compound & space group & functional & result \\
\hline
FeMnPdNi & Pmmm & GGA-PBE & unit cell volume 52.55 Å³; number of formula units Z 1 \\
rhombohedral intermetallic AgAl & #166 & MACE-MPA-0 (machine-learned potential) & unit cell volume (hexagonal axes, Z = 3) 101.1 Å³ \\